Within r2SCAN's bands fitted to HSE06's (without spin-orbit coupling), monoclinic OsSbTe (P2<sub>1</sub>/c, No. 14) (temperature: 300, bands: hse06, carriers: electrons, doping: 19) is found to have an E<sub>g</sub> (HSE06) of the input bands of 1.43 eV.